First-principles data

Formula	Space group	Theory	Cell volume V [Å³]	Number of atoms in the cell	Volume per atom [Å³]
Ba2PSbO6	Fm-3m	GAM	546.1	40	13.65